orthorhombic Y2NiAlSi (space group #44) by DFT-r2SCAN => energy above hull 110 meV/atom, cohesive energy 4.88 eV/atom, states at Fermi level 0.57 per eV per atom, unenhanced Sommerfeld coefficient 6.75 mJ/(mol K²), density 4.91 g/cm³
tetragonal SrPd2As2 (space group #139) by DFT-r2SCAN => energy above hull 3 meV/atom, cohesive energy 3.98 eV/atom, states at Fermi level 0.37 per eV per atom, unenhanced Sommerfeld coefficient 4.40 mJ/(mol K²), density 7.46 g/cm³
tetragonal Pd12Bi3Te (space group #123) by DFT-r2SCAN => energy above hull 54 meV/atom, cohesive energy 3.84 eV/atom, states at Fermi level 0.75 per eV per atom, unenhanced Sommerfeld coefficient 28.2 mJ/(mol K²), density 12.27 g/cm³, formation energy with spin-orbit coupling -0.154 eV/atom
tetragonal MgMn2Pt3 (space group #123) by DFT-r2SCAN => energy above hull 18 meV/atom, cohesive energy 4.99 eV/atom, states at Fermi level 0.22 per eV per atom, unenhanced Sommerfeld coefficient 3.18 mJ/(mol K²), density 13.28 g/cm³, formation energy with spin-orbit coupling -0.766 eV/atom
Ag2AuV3S6 (space group P-62m) by DFT-r2SCAN => energy above hull 1 meV/atom, cohesive energy 4.23 eV/atom, states at Fermi level 0.06 per eV per atom, unenhanced Sommerfeld coefficient 1.8 mJ/(mol K²), density 6.06 g/cm³, formation energy with spin-orbit coupling -0.822 eV/atom
monoclinic Mg2Ag8Sb (space group #12) by DFT-r2SCAN => energy above hull 81 meV/atom, cohesive energy 2.69 eV/atom, states at Fermi level 0.29 per eV per atom, unenhanced Sommerfeld coefficient 7.5 mJ/(mol K²), density 8.56 g/cm³, formation energy with spin-orbit coupling -0.060 eV/atom
tetragonal Ir3Pt (space group #123) by DFT-r2SCAN => energy above hull 40 meV/atom, cohesive energy 6.72 eV/atom, states at Fermi level 1.00 per eV per atom, unenhanced Sommerfeld coefficient 9.44 mJ/(mol K²), density 22.13 g/cm³, formation energy with spin-orbit coupling 0.040 eV/atom
orthorhombic Ba3Fe3O8 (space group #38) by r²SCAN+U => energy above hull 62 meV/atom, states at Fermi level 0.06 per eV per atom, unenhanced Sommerfeld coefficient 2.0 mJ/(mol K²), density 5.87 g/cm³
Ba3In8Al3 (space group C2/m) by DFT-r2SCAN => energy above hull 88 meV/atom, cohesive energy 2.96 eV/atom, states at Fermi level 0.41 per eV per atom, unenhanced Sommerfeld coefficient 13.6 mJ/(mol K²), density 5.93 g/cm³
orthorhombic Sc2Mn3Si5 (space group #72) by DFT-r2SCAN => energy above hull 38 meV/atom, cohesive energy 4.62 eV/atom, states at Fermi level 0.23 per eV per atom, unenhanced Sommerfeld coefficient 5.5 mJ/(mol K²), density 4.60 g/cm³
monoclinic Zn5GaAl6 (space group #12) by DFT-r2SCAN => energy above hull 43 meV/atom, cohesive energy 2.60 eV/atom, states at Fermi level 0.32 per eV per atom, unenhanced Sommerfeld coefficient 9.2 mJ/(mol K²), density 5.00 g/cm³
hexagonal BaZnGe (space group #194) by DFT-r2SCAN => energy above hull 0.0 meV/atom, cohesive energy 3.06 eV/atom, states at Fermi level 0.17 per eV per atom, unenhanced Sommerfeld coefficient 1.20 mJ/(mol K²), density 5.52 g/cm³
tetragonal ScHf4N4 (space group #87) by DFT-r2SCAN => energy above hull 77 meV/atom, cohesive energy 7.16 eV/atom, states at Fermi level 0.32 per eV per atom, unenhanced Sommerfeld coefficient 6.75 mJ/(mol K²), density 11.66 g/cm³, formation energy with spin-orbit coupling -1.752 eV/atom
tetragonal Ca2Pd3Bi4 (space group #139) by r²SCAN+rVV10 => energy above hull 37 meV/atom, cohesive energy 3.70 eV/atom, states at Fermi level 0.42 per eV per atom, unenhanced Sommerfeld coefficient 8.82 mJ/(mol K²), density 9.11 g/cm³, formation energy with spin-orbit coupling -0.554 eV/atom
TaPd4Pt4 (space group I4/mmm) by DFT-r2SCAN => energy above hull 0.0 meV/atom, cohesive energy 5.63 eV/atom, states at Fermi level 0.93 per eV per atom, unenhanced Sommerfeld coefficient 19.80 mJ/(mol K²), density 16.78 g/cm³, formation energy with spin-orbit coupling -0.391 eV/atom
tetragonal YRhPtSi2 (space group #119) by DFT-r2SCAN => energy above hull 48 meV/atom, cohesive energy 6.07 eV/atom, states at Fermi level 0.48 per eV per atom, unenhanced Sommerfeld coefficient 5.65 mJ/(mol K²), density 8.93 g/cm³, formation energy with spin-orbit coupling -1.146 eV/atom